Calculated properties

## Sr4SSe3 [P2/c]
PET-OMat-S (machine-learned potential) results
cell volume V: 486.7 Å³
number of formula units Z: 2

## Ti4CO2 [I4/mmm]
r2SCAN+rVV10 results
cell volume V: 153.4 Å³
number of atoms in the cell: 14

## CsPbClBr2 [P4/mmm]
DFT-LDA results
cell volume V: 376.2 Å³
number of formula units Z: 2
volume per atom: 37.62 Å³

## HfTiSi2 [Pmc21]
GGA-PBEsol results
cell volume V: 126.1 Å³
number of atoms in the cell: 8